{"formula": "CuZn2", "sg": "Cmcm", "xc": "DFT-r2SCAN", "colour CIELAB (L*)": 77, "colour CIELAB (a*)": 2, "colour CIELAB (b*)": -10, "colour CIELAB (C*)": 11}
{"formula": "Hf4BN3", "sg": "Pm-3m", "xc": "DFT-r2SCAN", "colour CIELAB (L*)": 75, "colour CIELAB (a*)": 1, "colour CIELAB (b*)": 14, "colour CIELAB (C*)": 14}
{"formula": "Pd4CuIn3", "sg": "P4/mmm", "xc": "DFT-r2SCAN", "colour CIELAB (L*)": 80, "colour CIELAB (a*)": 6, "colour CIELAB (b*)": 13, "colour CIELAB (C*)": 15}
{"formula": "SrCa2Pd8Pt", "sg": "R-3m", "xc": "DFT-r2SCAN", "colour CIELAB (L*)": 82, "colour CIELAB (a*)": 0.00, "colour CIELAB (b*)": 7, "colour CIELAB (C*)": 7}
{"formula": "Cu3SiSe2S2", "sg": "C2", "xc": "DFT-r2SCAN", "colour CIELAB (L*)": 48, "colour CIELAB (a*)": 0.00, "colour CIELAB (b*)": -12, "colour CIELAB (C*)": 12}
{"formula": "Y5Zn4Ga", "sg": "P4/mmm", "xc": "DFT-r2SCAN", "colour CIELAB (L*)": 77, "colour CIELAB (a*)": 0.00, "colour CIELAB (b*)": 0.00, "colour CIELAB (C*)": 0.00}
{"formula": "Y3Mg3RhCuAu", "sg": "P-6", "xc": "DFT-r2SCAN", "colour CIELAB (L*)": 82, "colour CIELAB (a*)": 1, "colour CIELAB (b*)": 5, "colour CIELAB (C*)": 5}
{"formula": "NbPt8", "sg": "I4/mmm", "xc": "DFT-r2SCAN", "colour CIELAB (L*)": 84, "colour CIELAB (a*)": 0.00, "colour CIELAB (b*)": -2, "colour CIELAB (C*)": 2}
{"formula": "Hf3TiC2As2", "sg": "P3m1", "xc": "DFT-r2SCAN", "colour CIELAB (L*)": 70, "colour CIELAB (a*)": 0.00, "colour CIELAB (b*)": 1, "colour CIELAB (C*)": 1}
{"formula": "RhPtSn4", "sg": "P4/mmm", "xc": "DFT-r2SCAN", "colour CIELAB (L*)": 78, "colour CIELAB (a*)": -3, "colour CIELAB (b*)": -2, "colour CIELAB (C*)": 4}
{"formula": "Y3SbP2", "sg": "P-3m1", "xc": "DFT-r2SCAN", "colour CIELAB (L*)": 69, "colour CIELAB (a*)": -1, "colour CIELAB (b*)": 5, "colour CIELAB (C*)": 5}
{"formula": "ScTiSnC", "sg": "P63mc", "xc": "DFT-r2SCAN", "colour CIELAB (L*)": 77, "colour CIELAB (a*)": 1, "colour CIELAB (b*)": 5, "colour CIELAB (C*)": 5}
{"formula": "Ag3Al4", "sg": "R3m", "xc": "DFT-r2SCAN", "colour CIELAB (L*)": 92, "colour CIELAB (a*)": -1, "colour CIELAB (b*)": -1, "colour CIELAB (C*)": 1}
{"formula": "TiNi12Sn3", "sg": "P4/mmm", "xc": "DFT-r2SCAN", "colour CIELAB (L*)": 83, "colour CIELAB (a*)": 3, "colour CIELAB (b*)": 7, "colour CIELAB (C*)": 7}
{"formula": "NbNiSi", "sg": "Pnma", "xc": "DFT-r2SCAN", "colour CIELAB (L*)": 77, "colour CIELAB (a*)": -1, "colour CIELAB (b*)": 1, "colour CIELAB (C*)": 2}
{"formula": "Y6Mg5Sn", "sg": "Cmmm", "xc": "DFT-r2SCAN", "colour CIELAB (L*)": 78, "colour CIELAB (a*)": 2, "colour CIELAB (b*)": 0.00, "colour CIELAB (C*)": 2}
{"formula": "Nb3Ru3Pd2", "sg": "Pmmm", "xc": "DFT-r2SCAN", "colour CIELAB (L*)": 84, "colour CIELAB (a*)": -2, "colour CIELAB (b*)": 4, "colour CIELAB (C*)": 4}
{"formula": "BiPt2O6", "sg": "P-31m", "xc": "DFT-r2SCAN", "colour CIELAB (L*)": 56, "colour CIELAB (a*)": -3, "colour CIELAB (b*)": -4, "colour CIELAB (C*)": 5}
{"formula": "Ni2Ir", "sg": "Immm", "xc": "DFT-r2SCAN", "colour CIELAB (L*)": 86, "colour CIELAB (a*)": 2, "colour CIELAB (b*)": 0.00, "colour CIELAB (C*)": 2}
{"formula": "La4Cu2Ag5", "sg": "P2/m", "xc": "DFT-r2SCAN", "colour CIELAB (L*)": 78, "colour CIELAB (a*)": 2, "colour CIELAB (b*)": 6, "colour CIELAB (C*)": 7}
{"formula": "YTi2Ga2", "sg": "I4/mmm", "xc": "DFT-r2SCAN", "colour CIELAB (L*)": 73, "colour CIELAB (a*)": -1, "colour CIELAB (b*)": 0.00, "colour CIELAB (C*)": 1}
{"formula": "PtCu2Zn", "sg": "I-4m2", "xc": "DFT-r2SCAN", "colour CIELAB (L*)": 84, "colour CIELAB (a*)": 0.00, "colour CIELAB (b*)": 6, "colour CIELAB (C*)": 6}
{"formula": "TaNi2Cu", "sg": "Pmmn", "xc": "DFT-r2SCAN", "colour CIELAB (L*)": 78, "colour CIELAB (a*)": 1, "colour CIELAB (b*)": -2, "colour CIELAB (C*)": 2}
{"formula": "Nb2RhPt", "sg": "I4/mmm", "xc": "DFT-r2SCAN", "colour CIELAB (L*)": 84, "colour CIELAB (a*)": -2, "colour CIELAB (b*)": 4, "colour CIELAB (C*)": 5}